orthorhombic GaBe₂Ti₂ (Cmmm) by r2SCAN → unit cell volume 128.5 Å³, number of formula units Z 2